Computed values

SmRh2B2C in I4/mmm, (100) surface, 3.8 Å film by PBEsol+DMFT -> electronic heat capacity coefficient γ 5.250 mJ/(mol K²)
Ni2LiAs2 in Fmmm by PBEsol+DMFT -> electronic heat capacity coefficient γ 7.755 mJ/(mol K²)
MoPt2Co in Cmcm by PBEsol+DMFT -> electronic heat capacity coefficient γ 18.656 mJ/(mol K²)
W3Ir2Ni in P4/mmm by PBEsol+DMFT -> electronic heat capacity coefficient γ 10.980 mJ/(mol K²)